Simulation summary

LiSCN (space group Pnma) was studied in r2SCAN, where its mean Bader basin volume (Li) equals 3.7 Å³, its mean Bader basin volume (C) equals 10.4 Å³, its mean Bader basin volume (N) equals 19.7 Å³ and its mean Bader basin volume (S) equals 26.6 Å³.

Within PET-OMAD-S (machine-learned potential), orthorhombic niobium tungsten silicide (Nb2WSi6) (space group C222) is found to have a formation energy of -0.56 eV per atom.

ZnTlAlSe3Te (space group P1) (-1.5% biaxial strain in the (001) plane, other dimensions held) was studied in LDA, where its computed band gap equals 0.49 eV.

Within r2SCAN+U+rVV10, tetragonal K3Cu2Br2Cl5 (space group I4/mmm) is found to have an electrons per atom (filled shells, K 3p) of 6.0, a band centre from the Fermi level (filled shells, K 3p) of -12.29 eV, an electrons per atom (filled shells, Cu 3d) of 9.5, a band centre from the Fermi level (filled shells, Cu 3d) of -3.40 eV, an electrons per atom (filled shells, Br 4p) of 5.6 and a band centre from the Fermi level (filled shells, Br 4p) of -1.71 eV.

Within r2SCAN with spin–orbit coupling, p-type transport in orthorhombic KGeON (space group Pca21) is found to have a Seebeck coefficient at 900 K (doping 1e+18 per cm³) of 808 μV/K, a Seebeck coefficient at 900 K (doping 1e+19 per cm³) of 610 μV/K, a Seebeck coefficient at 900 K (doping 1e+20 per cm³) of 412 μV/K and a Seebeck coefficient at 900 K (doping 1e+21 per cm³) of 218 μV/K.

Within r2SCAN+rVV10, WTe2 (space group P-6m2) (at 300 K) is found to have a frequency below which heat is carried in 100 nm grains (50%) of 58 cm-1 and a frequency below which heat is carried in 100 nm grains (90%) of 93 cm-1.

Be6S5O (space group P31m) was studied in PBEsol, where its mean electronic relative permittivity equals 5.342, its long-wavelength refractive index (mean over directions) equals 2.311 and its birefringence (extraordinary less ordinary index) equals 0.024.

trigonal Ta2WTe4Se2 (space group P3m1) was studied in r2SCAN+rVV10, where its mean Bader charge (Ta) equals 1.23 e, its mean Bader charge (W) equals 1.23 e, its mean Bader charge (Te) equals -0.61 e and its mean Bader charge (Se) equals -0.62 e.

hexagonal Ca-Ag-Al compound CaAgAl (space group P-6m2) was studied in r2SCAN, where its mean Bader basin volume (Ca) equals 14.4 Å³, its mean Bader basin volume (Ag) equals 31.6 Å³ and its mean Bader basin volume (Al) equals 22.7 Å³.

tetragonal lanthanum copper tin germanide (La2Cu4Sn3Ge) (space group P-4m2) was studied in r2SCAN, where its nearest neighbours (Cu–Ge) equals 2.57 Å, its nearest neighbours (Cu–Sn) equals 2.57 Å and its nearest neighbours (La–Sn) equals 3.39 Å.

Sr3TeS2 (space group P-3m1) (at 600 K) was studied in r2SCAN+rVV10, where its lattice thermal conductivity (a) equals 2.2 W/(m K), its lattice thermal conductivity (b) equals 2.2 W/(m K) and its lattice thermal conductivity (c) equals 2.3 W/(m K).

Within r2SCAN+rVV10, cubic silver scandium selenide (AgSc5Se8) (space group F-43m) is found to have a mean on site force constant (Ag) of 64 N/m, a mean on site force constant (Sc) of 123 N/m and a mean on site force constant (Se) of 109 N/m.

Tl2TiO3 (space group Pnma) was studied in r2SCAN+U, where its shear modulus equals 15 GPa and its Young's modulus equals 37 GPa.

Within r2SCAN, tetragonal thorium osmium platinum silicide (Th2OsPt3Si4) (space group P-4m2) is found to have an electrons per atom (filled shells, Pt 5d) of 8.8, a band centre from the Fermi level (filled shells, Pt 5d) of -4.81 eV, an electrons per atom (filled shells, Si 3p) of 2.8 and a band centre from the Fermi level (filled shells, Si 3p) of -4.22 eV.

Ag3AsSe4 (space group Pmn21) was studied in r2SCAN+rVV10, where its nearest neighbours (As–Se) equals 2.35 Å and its nearest neighbours (Ag–Se) equals 2.59 Å.

CsTcF6 (space group R-3m) was studied in PET-MAD-S 1.6 (machine-learned potential), where its volume equals 18.0 Å³ per atom.